{"compound": "Sr₁₀N₄SeS₃", "space_group": "P1", "system": "-1% biaxial strain parallel to (010)", "method": "HSE03", "calculated smallest direct gap [eV]": 1.565, "hole mass (harmonic mean over directions) [m_e]": 1.912, "energy relative to the unstrained cell [meV/atom]": 1.718, "mean in-plane stress, positive in tension [GPa]": -1.098}
{"compound": "GaAl₂As₂P", "space_group": "Cm", "method": "evGW0@r²SCAN", "calculated smallest direct gap [eV]": 2.367}
{"compound": "chalcopyrite magnesium germanium diphosphide", "system": "+2% biaxial strain parallel to (001)", "method": "HSE06 hybrid DFT", "calculated smallest direct gap [eV]": 1.931, "hole mass (harmonic mean over directions) [m_e]": 0.291, "median energy of the optical transitions [eV]": 5.309, "energy relative to the unstrained cell [meV/atom]": 4.467, "mean in-plane stress, positive in tension [GPa]": 1.635, "lab value": "unstrained MgGeP2 (sphalerite, F-43m): band gap 2.0 eV"}
{"compound": "K₂ScInO₄", "space_group": "P6̄m2", "system": "-1% biaxial strain parallel to (0001)", "method": "HSE06 hybrid DFT", "calculated smallest direct gap [eV]": 4.122, "hole mass (harmonic mean over directions) [m_e]": 1.210, "energy relative to the unstrained cell [meV/atom]": 2.679, "mean in-plane stress, positive in tension [GPa]": -2.804}
{"compound": "SnGe₅S₂Te₄", "space_group": "Cm", "system": "uniaxial strain ε = +2% along [100]", "method": "revM06", "calculated smallest direct gap [eV]": 1.842}
{"compound": "InAlN₂", "space_group": "Pmc2₁", "method": "PBE0", "calculated smallest direct gap [eV]": 3.204, "lab value": "Al0.5In0.5N (alloy, wurtzite, P63mc): optical gap 2.56 eV (film, sputtered on sapphire, degenerate n-type 10^20-10^21 cm-3, Burstein-Moss shifted)"}
{"compound": "MgCd₃Zn₃S₇", "space_group": "R3m", "method": "r²SCAN+D4", "calculated smallest direct gap [eV]": 2.002}
{"compound": "As₄O₅", "space_group": "P2₁/m", "method": "HISS+SOC", "calculated smallest direct gap [eV]": 3.515}
{"compound": "Cd5Hg3S8", "space_group": "P3m1", "system": "P3m1 order with 12% unlike pairs", "method": "HSE06 hybrid DFT", "calculated smallest direct gap [eV]": 0.943, "median energy of the optical transitions [eV]": 5.659}
{"compound": "KScIn₂I₅Cl", "space_group": "P1", "method": "r²SCAN+SOC", "calculated smallest direct gap [eV]": 2.138}
{"compound": "GeBiO₂I", "space_group": "I4mm", "method": "DSH", "calculated smallest direct gap [eV]": 3.546, "median energy of the optical transitions [eV]": 6.306}
{"compound": "lead(IV) fluoride (PbF₄)", "space_group": "I4/mmm", "method": "HSE06@PBE", "calculated smallest direct gap [eV]": 4.074}
{"compound": "BaSiP₂O₈", "space_group": "C2/m", "system": "at 3 GPa", "method": "GW (G₀W₀@HSE06)", "calculated smallest direct gap [eV]": 8.886}
{"compound": "K₄IBrCl₂F₄", "space_group": "Amm2", "system": "-4.5% biaxial strain parallel to (001)", "method": "ωB97X", "calculated smallest direct gap [eV]": 8.310}
{"compound": "Sc₂OS₂", "space_group": "P4/nmm", "system": "+2.4% biaxial strain parallel to (001)", "method": "HSEsol", "calculated smallest direct gap [eV]": 0.880}
{"compound": "Al₂ZrO₅", "space_group": "Cmcm", "system": "+0.5% biaxial strain parallel to (001)", "method": "rev-vdW-DF2", "calculated smallest direct gap [eV]": 4.892}